r2SCAN+rVV10 predicts that C₁₀H₁₂Ag₂N₂O₆S₈ (P2₁/c) has a hole mass (along c) of 1.7 m_e and a hole mass (along b) of 8.0 m_e.